Simulation summary

- CuNi5S8 in F-43m: r²SCAN m(Cu) -0.05 Bohr magnetons
- MnNi2Ir in P4/mmm: r²SCAN m(Mn) 3.44 Bohr magnetons, m(Ni) 0.57 Bohr magnetons, m(Ir) 0.22 Bohr magnetons
- InNiCo₂N in P4/mmm, no. 123: r²SCAN m(Co) 1.04 Bohr magnetons, m(Ni) 0.05 Bohr magnetons, m(N) 0.12 Bohr magnetons
- Ce₃NCl₃ in P2₁/m, no. 11: r²SCAN m(N) -0.06 Bohr magnetons
- Na3UCl7 in P1: r2SCAN+U m(U) 1.88 Bohr magnetons
- ZnNi₅ in P6̄2m, no. 189: r²SCAN m(Zn) -0.03 Bohr magnetons
- La2CoIrO6 in P21/c: r²SCAN m(Co) 2.61 Bohr magnetons, m(Ir) 0.43 Bohr magnetons
- inverse Heusler GaNiMn₂ in F4̄3m, no. 216: r²SCAN m(Ni) 0.14 Bohr magnetons
- AlMn₅Zr₂B₂ in P4/mbm, no. 127: r²SCAN m(Zr) -0.33 Bohr magnetons, m(Al) -0.09 Bohr magnetons, m(B) -0.19 Bohr magnetons
- V2CrRu in P4/mmm: r²SCAN m(V) 0.77 Bohr magnetons, m(Cr) -1.32 Bohr magnetons, m(Ru) -0.32 Bohr magnetons
- Ru₂NiYC in P4/mmm, no. 123: r²SCAN m(Y) -0.05 Bohr magnetons, m(Ni) 0.43 Bohr magnetons, m(Ru) 0.31 Bohr magnetons
- IrRu₂V in Imm2, no. 44: r²SCAN m(V) 0.28 Bohr magnetons, m(Ru) -0.03 Bohr magnetons
- AlCrSi in Fdd2, no. 43: r²SCAN m(Cr) 1.14 Bohr magnetons, m(Al) -0.05 Bohr magnetons, m(Si) -0.09 Bohr magnetons
- ScHfCo10 in Pmmm: r²SCAN m(Sc) -0.38 Bohr magnetons, m(Hf) -0.35 Bohr magnetons
- Ra2FeThO6 in Fm-3m: r2SCAN+U m(Fe) 3.71 Bohr magnetons
- PuNa₂Br₂Cl₄ in C2/m, no. 12: r2SCAN+U m(Pu) 3.90 Bohr magnetons, m(Br) -0.04 Bohr magnetons
- VFeRuPt in Pmmm: r²SCAN m(V) -1.42 Bohr magnetons, m(Fe) 3.12 Bohr magnetons, m(Ru) 0.89 Bohr magnetons, m(Pt) 0.17 Bohr magnetons
- Ca2Ac3NpN6 in P-1: r²SCAN m(Np) 1.82 Bohr magnetons
- PbCeCu2Cl8 in P-1: r2SCAN+rVV10 m(Ce) 0.71 Bohr magnetons, m(Cu) -0.25 Bohr magnetons